zircon-type HoVO4
functional: LAK
volume of the conventional unit cell (24 atoms): 320.9 Å³

RbZn2ScS4 (P-3m1)
functional: r²SCAN
volume of the conventional unit cell: 176.2 Å³
number of formula units Z: 1

CdSn2ZnO4 (Imm2)
functional: MACE-MPA-0+D3(BJ) (machine-learned potential)
volume of the conventional unit cell: 271.5 Å³
number of formula units Z: 2

LSO (Lu2SiO5)
functional: r2SCAN+rVV10
volume of the conventional unit cell (Z = 8): 807.7 Å³